Calculated properties

r2SCAN+SOC predicts that Sr3Ag2Mg2P4 (space group P-3m1) has a unit cell volume of 256.8 Å³ and a number of atoms in the cell of 11.
PBEsol gives TaTi2VO8 (space group Cm) a unit cell volume (Z = 2) of 293.6 Å³ and a volume per atom of 12.23 Å³.
PBEsol gives Zr2SSe3 (space group C2, #5) a unit cell volume of 738.3 Å³, a number of formula units Z of 4 and a volume per atom of 30.76 Å³.
LDA predicts that quaternary Heusler VFeCoSi has a unit cell volume of 170.3 Å³ and a number of atoms in the cell of 16.